| crystal | symmetry | method | result |
|---|---|---|---|
| YScCu4 | Immm, No. 71 | r²SCAN | interband ε2 at 0.5 eV 91; interband ε2 at 0.75 eV 64; interband ε2 at 1 eV 39; interband ε2 at 1.25 eV 28; interband ε2 at 1.5 eV 18; interband ε2 at 2 eV 7.1 |
| Ti2WGe6 | C222, No. 21 | r²SCAN | interband ε2 at 3 eV 23; interband ε2 at 5 eV 18 |